Calculated properties

When a film of orthorhombic PdS2(001) on rhombohedral NaScO2(0001) is calculated with r2SCAN+rVV10, the ideal work of separation (W_sep) is 0.363 J/m2, the smallest cross-interface atomic separation is 2.80 angstrom and the interface dipole is 2.26 eV.
We ran DFT-PBEsol on a neutral Ni monovacancy in monoclinic Ni2VPO7 in Cm (cell size N_atoms = 33) and found that its net spin magnetisation per cell is 8 μ_B and its maximum local spin moment is 1.540 μ_B.
We ran r2SCAN with HSE06 band edges on K on Ba's site in Ba2MgC6O6N6 in R-3 (remark: further charges may be stable) and found that its (0/−) charge transition level above the VBM is 1.25 eV and its (0/−) charge transition level below the CBM is 4.44 eV.
When Yb2SnNbO6 in C2/m is calculated with DFT-r2SCAN, the absolute value of the spin moment μ_S at the Yb site (SOC included) is 0.40 μ_B and the net spin moment with SOC is 0.74 μB per formula unit.